Computed values

Within r²SCAN, tetragonal VNi₂Al₃ (P4/mmm, #123) is found to have a product of resistivity and electron mean free path along the least favourable axis of 33.8 ×10⁻¹⁶ Ω m².